r2SCAN+rVV10 run on CdAl2SnAs4 (I-42m) finished: formation energy = -0.38 eV per atom